## Sc4Pd2PtAg (R-3m)
r2SCAN results
electrons per atom (filled shells, Sc 3d): 1.8
band centre from the Fermi level (filled shells, Sc 3d): -2.42 eV
electrons per atom (filled shells, Pd 4d): 9.3
band centre from the Fermi level (filled shells, Pd 4d): -3.56 eV
electrons per atom (filled shells, Pt 5d): 9.0
band centre from the Fermi level (filled shells, Pt 5d): -3.99 eV